Computed values

HfRh2Zn (space group Fm-3m, no. 225) by r²SCAN => conventional cell volume 241.4 Å³, number of formula units Z 4, volume per atom 15.09 Å³
Na2TaBiO6 (space group P4/mmm, no. 123) by PBEsol => conventional cell volume 135.7 Å³, number of atoms in the cell 10
Pd3Ag2AuO6 (space group P2/m, no. 10) by HSE06 => unit cell volume (Z = 1) 164.4 Å³, volume per atom 13.70 Å³
TaW3Se8 (space group Pmm2) by r2SCAN+D3(BJ) => unit cell volume (Z = 1) 250.4 Å³
Ba3MgTa2O9 (barium magnesium tantalate) (space group P-3m1, no. 164) by PBEsol => unit cell volume 202.5 Å³, number of atoms in the cell 15
Na2PdC2 (space group P-3m1, no. 164) by LDA => unit cell volume 84.77 Å³, number of formula units Z 1
Sc3Co (space group Cmcm) by LDA => volume of the unit cell (16 atoms) 297.9 Å³
Cd4Hg2Se5Te (space group Cm, no. 8) by PBEsol => unit cell volume (Z = 2) 706.3 Å³
RbLi2PBr6 (space group R-3) by optB88-vdW => unit cell volume (hexagonal axes) 899.1 Å³, number of atoms in the cell 30
Ti10PbSi (space group C2/m) by r²SCAN => unit cell volume 412.2 Å³, number of formula units Z 2
cubic perovskite BTO by LDA => conventional cell volume 61.45 Å³, number of formula units Z 1
In4Al3As2Sb5 (space group R3m, no. 160) by r2SCAN+rVV10 => volume of the unit cell (hexagonal axes, Z = 3) 1275 Å³
Ca2Pd3O8 (space group R-3m, no. 166) by r²SCAN => unit cell volume (hexagonal axes, 39 atoms) 501.5 Å³
Ra2Pt2Ag (space group Immm) by r2SCAN+rVV10 => unit cell volume (10 atoms) 272.3 Å³, volume per atom 27.23 Å³
Tl2HgSiSe4 (space group I-42m, no. 121) by r²SCAN => volume of the conventional unit cell 443.4 Å³, number of formula units Z 2
In3GaAl4N2P6 (space group Cm, no. 8) by PBEsol => unit cell volume 632.2 Å³, number of formula units Z 2
N2S3O2 (space group C2/c, no. 15) by rev-vdW-DF2 => unit-cell volume 470.8 Å³, number of atoms in the cell 28
Zr6CoSe2 (space group P-62m, no. 189) by r²SCAN => unit cell volume 174.1 Å³, number of atoms in the cell 9
BP (boron phosphide) (space group P-6m2, no. 187) by SevenNet-l3i5 (machine-learned potential) (remark: doubtful: it relaxed to a cell whose proportions differ from the given one's by over 8%) => unit cell volume 21.74 Å³, number of formula units Z 1
Zr4HgC2Bi (space group P-6m2, no. 187) by MACE-MPA-0 (machine-learned potential) => cell volume 147.3 Å³, number of atoms in the cell 8
ordered TiGeSe0.5S0.5 (space group P4mm, no. 99) by PET-OMAD-S (machine-learned potential) => unit cell volume 95.63 Å³, number of atoms in the cell 6
α-bismuth(III) selenide by rev-vdW-DF2 => cell volume (hexagonal axes) 435.8 Å³, number of formula units Z 3
ordered AuAlSe0.5Te1.5 (space group C2, no. 5) by SG4 => cell volume 444.9 Å³, number of atoms in the cell 16
pyrite-type PtSb2 (space group Pa-3) by r2SCANh => unit-cell volume (Z = 4) 271.7 Å³, volume per atom 22.64 Å³
Os3As2 (space group P-3m1, no. 164) by SevenNet-0 (machine-learned potential) => unit cell volume 80.21 Å³, number of atoms in the cell 5
Sr3CaPt2Pd (space group R3m, no. 160) by SOGGA11 => conventional cell volume (hexagonal axes) 616.2 Å³, number of atoms in the cell 21, volume per atom 29.34 Å³
Li7CuFe2O10 (space group C2, no. 5) by r2SCAN+U => unit cell volume 329.6 Å³, number of atoms in the cell 40, volume per atom 8.240 Å³
zinc-blende AlP (space group F-43m) by PET-MAD-S 1.6+D3(BJ) (machine-learned potential) => volume of the unit cell (Z = 4) 161.9 Å³
BaNiGe (space group Pnma, no. 62) by r²SCAN => volume of the conventional unit cell (Z = 4) 302.6 Å³
Au2P3 (space group C2/m) by PBEsol => volume of the unit cell 375.2 Å³, number of formula units Z 4, volume per atom 18.76 Å³
TiBeB (space group P-6m2) by r²SCAN => volume of the conventional unit cell 29.13 Å³, number of atoms in the cell 3, volume per atom 9.710 Å³
SnGeSi2O8 (space group Immm, no. 71) by PBEsol => unit cell volume 222.9 Å³, number of formula units Z 2